DFT results

[r²SCAN] CuAuSn [I4/mmm]: cell volume (12 atoms) = 217.1 Å³
[GGA-PBEsol] cubic Rh3Pu [Pm-3m]: unit cell volume = 60.82 Å³, number of formula units Z = 1
[r²SCAN] hexagonal PtBa [P6_3/mmc]: cell volume V (4 atoms) = 122.0 Å³, volume per atom = 30.49 Å³
[PET-OMat-S (machine-learned potential)] tetragonal Hf2Si [I4/mcm]: volume of the unit cell (12 atoms) = 224.5 Å³
[r²SCAN] tetragonal NpRb2O4 [I4/mmm]: conventional cell volume (14 atoms) = 260.5 Å³, volume per atom = 18.61 Å³
[rVV10] PbSnS2 [Amm2]: cell volume V (Z = 2) = 208.7 Å³
[PBEsol, at 300 K with vibrations, on the crystal relaxed again in that] orthorhombic CrAs [Pnma]: cell volume V = 124.5 Å³, number of atoms in the cell = 8, volume per atom = 15.56 Å³
[GGA-PBEsol] SrPd2GeP [I4mm]: unit cell volume = 182.4 Å³, number of formula units Z = 2
[MACE-MPA-0 (machine-learned potential)] tetragonal Zr2CaSrO6 [I-42m]: volume of the conventional unit cell (20 atoms) = 280.4 Å³
[r2SCAN+rVV10] rhombohedral In2Hg2Te [R-3m]: unit cell volume (hexagonal axes) = 423.6 Å³, number of formula units Z = 3
[r²SCAN] orthorhombic Tl2GeO3 [Cmc2_1]: unit cell volume = 450.5 Å³, number of formula units Z = 4
[GGA-PBEsol] orthorhombic AgLi2Cl3 [Immm]: cell volume V (Z = 2) = 215.4 Å³
[HSE] trigonal ZnPb5SeTe5 [P3m1]: volume of the unit cell = 392.0 Å³, number of atoms in the cell = 12
[r2SCAN+rVV10] orthorhombic VCs3O2S2 [Imm2]: conventional cell volume = 490.4 Å³, number of atoms in the cell = 16
[r2SCAN+rVV10] wulfenite (MoPbO4): unit cell volume (24 atoms) = 352.5 Å³, volume per atom = 14.69 Å³
[r²SCAN] orthorhombic NbTaSc2O8 [Pnc2]: unit cell volume = 278.0 Å³, number of formula units Z = 2
[GGA-PBEsol] orthorhombic Bi4In8SeS3 [C222]: conventional cell volume = 840.4 Å³, number of formula units Z = 2
[r²SCAN] tetragonal Zn9Rh2Sr [I4_1/amd]: unit cell volume = 768.0 Å³, number of atoms in the cell = 48, volume per atom = 16.00 Å³
[r²SCAN] trigonal Sn2Ba [P-3m1]: unit cell volume (3 atoms) = 107.9 Å³
[r²SCAN] rhombohedral FeGdH6 [R-3m]: unit cell volume (hexagonal axes, Z = 3) = 185.5 Å³
[r²SCAN] CsPbBO3 [P213]: unit cell volume = 515.0 Å³, number of atoms in the cell = 24
[revTPSS] trigonal Te [P3_121]: conventional cell volume (3 atoms) = 101.7 Å³, volume per atom = 33.90 Å³
[HISS] TiAgZnCd [P4mm]: volume of the conventional unit cell = 68.92 Å³, number of formula units Z = 1
[r²SCAN] trigonal AlWN2 [P3m1]: unit cell volume = 88.94 Å³, number of atoms in the cell = 8